## trigonal SnTe4V (P-3m1)
r²SCAN+rVV10 results
remark: another spin order may be lower
magnetic moment per formula unit: 1.59 μB

## monoclinic KNaO4S (Cc)
r²SCAN results
magnetic moment per formula unit: 0.00 μB

## rhombohedral FePt4 (R-3m)
GGA-PBEsol results
magnetic moment per formula unit: 3.55 μB

## Be7Si2O11 (P21)
r²SCAN results
magnetic moment per formula unit: 0.00 μB

## tetragonal Br4FeK (I-42m)
r²SCAN+U+rVV10 results
magnetic moment per formula unit: 5.00 μB

## cubic Ca15O16Ru (Im-3m)
r²SCAN results
magnetic moment per formula unit: 0.00 μB

## trigonal Ga2Mg2S3Te2 (P-3m1)
r²SCAN+rVV10 results
magnetic moment per formula unit: 0.00 μB

## monoclinic CdCu2Ga2Te5 (C2)
r²SCAN results
magnetic moment per formula unit: 0.00 μB

## hexagonal GePt3SiTi (P-6m2)
GGA-PBEsol results
magnetic moment per formula unit: 0.45 μB

## cubic Co2Sr (Fd-3m)
r²SCAN results
remark: another spin order may be lower
magnetic moment per formula unit: 2.77 μB

## YPt7Sb2 (I4/mmm)
r²SCAN results
magnetic moment per formula unit: 0.00 μB

## rhombohedral FeGeLiO4 (R3)
HSE results
remark: the magnetic order is undecided
magnetic moment per formula unit: 0.00 μB

## orthorhombic CaNi2SrZn2 (Pmc2_1)
r²SCAN results
magnetic moment per formula unit: 0.00 μB

## tetragonal Ag6Co2Ti3Zr5 (I4mm)
GGA-PBEsol results
remark: another spin order may be lower
magnetic moment per formula unit: 1.67 μB

## rhombohedral MoO3 (molybdenum trioxide) (R3c)
r²SCAN results
magnetic moment per formula unit: 0.00 μB

## orthorhombic AuFeS4Sr2 (Pmc2_1)
r²SCAN results
magnetic moment per formula unit: 0.00 μB

## orthorhombic Ge3La2V2 (Ima2)
r²SCAN results
magnetic moment per formula unit: 2.98 μB

## monoclinic ZrCl3 (zirconium trichloride) (C2/m)
HSE06+D3 results
magnetic moment per formula unit: 0.00 μB

## orthorhombic In2Na (Imma)
r²SCAN results
magnetic moment per formula unit: 0.00 μB

## FeGe4P4 (P1)
r²SCAN results
magnetic moment per formula unit: 0.00 μB

## Li3BAs2Se8 (I-4)
r²SCAN results
magnetic moment per formula unit: 0.00 μB

## hexagonal Ca3GeO5 (P6_3mc)
r²SCAN results
magnetic moment per formula unit: 0.00 μB

## orthorhombic B2C3Th2 (Pnnm)
r²SCAN results
magnetic moment per formula unit: 0.00 μB

## tetragonal AsBiIn2 (I-42d)
GGA-PBEsol results
magnetic moment per formula unit: 0.00 μB

## tetragonal GeLaRh (P4/nmm)
r²SCAN results
magnetic moment per formula unit: 0.00 μB

## tetragonal F6KPu2 (I4/mmm)
r²SCAN results
magnetic moment per formula unit: 0.00 μB

## cubic PuZn2 (Fd-3m)
LDA (VWN) results
remark: other calculations of this phase find no net moment
magnetic moment per formula unit: 5.34 μB

## triclinic RbSSe (P-1)
r²SCAN+rVV10 results
magnetic moment per formula unit: 0.00 μB

## GdCu6O8Cl (Fm-3m)
r²SCAN+U results
remark: the magnetic order is undecided
magnetic moment per formula unit: 3.00 μB

## tetragonal Mn2NbSc (P4/mmm)
rev-vdW-DF2 results
remark: another spin order may be lower
magnetic moment per formula unit: 1.31 μB

## monoclinic F4FeTl (P2_1/m)
r²SCAN+U results
magnetic moment per formula unit: 0.00 μB

## monoclinic NiAsO4·H2O (C2/c)
r²SCAN+U results
magnetic moment per formula unit: 0.00 μB